First-principles data

Al$_{3}$GaTe$_{4}$ (space group Pm$\bar{3}$m, #221)
functional: DFT (PBEsol)
unit-cell volume: 193.5 Å³
number of formula units Z: 1
volume per atom: 24.19 Å³

CdBiO$_{2}$Cl (space group P2$_{1}$/m, #11)
functional: MACE-MPA-0+D3(BJ) (machine-learned potential)
unit-cell volume: 190.8 Å³
number of atoms in the cell: 10

TaZnGaGe (space group I$\bar{4}$m2, #119)
functional: r2SCAN meta-GGA
unit-cell volume (Z = 2): 124.2 Å³
volume per atom: 15.52 Å³

Ag$_{2}$SiS$_{3}$ (space group Cmc2$_{1}$, #36)
functional: r2SCAN meta-GGA
unit-cell volume: 511.5 Å³
number of atoms in the cell: 24

Tl$_{3}$PS$_{4}$ (thallium tetrathiophosphate) (space group Pnma, #62)
functional: r2SCAN meta-GGA
unit-cell volume (Z = 4): 889.0 Å³

La2GeSiO7 (space group Cm)
functional: WC
unit-cell volume: 333.4 Å³
number of atoms in the cell: 22

La$_{2}$PdCu (space group Fm$\bar{3}$m, #225)
functional: DFT (PBEsol)
unit-cell volume: 374.9 Å³
number of formula units Z: 4

Pt5Au4 (space group I4/mmm)
functional: r2SCAN meta-GGA
unit-cell volume: 291.8 Å³
number of formula units Z: 2
volume per atom: 16.21 Å³

PdInAu$_{2}$Sn$_{2}$ (space group R3m, #160)
functional: DFT (PBEsol)
unit-cell volume (hexagonal axes): 398.2 Å³
number of atoms in the cell: 18

BaZrSb2O8 (space group P-3m1)
functional: HSE06 hybrid DFT
unit-cell volume (12 atoms): 217.0 Å³

LiSnN (space group P6$_{3}$mc, #186)
functional: DFT-LDA
unit-cell volume: 86.22 Å³
number of formula units Z: 2

In3GaP4 (space group Cm)
functional: DFT (PBE)
unit-cell volume: 399.6 Å³
number of formula units Z: 2

MgAl$_{2}$Te$_{4}$ (space group I$\bar{4}$2m, #121)
functional: r2SCAN+rVV10
unit-cell volume (14 atoms): 447.0 Å³

Ti2Mo2N3 (space group C2/m)
functional: MACE-MPA-0 (machine-learned potential)
unit-cell volume (Z = 2): 150.1 Å³

CuCdSb (space group F$\bar{4}$3m, #216)
functional: r2SCAN meta-GGA
unit-cell volume: 251.3 Å³
number of atoms in the cell: 12

La$_{6}$MgGa$_{2}$ (space group Immm, #71)
functional: r2SCAN meta-GGA
unit-cell volume (Z = 4): 1192 Å³